DFT results

WCrO6 in Cmm2; PET-OMAD-S (machine-learned potential); cell volume V: 417.5 Å³; number of atoms in the cell: 32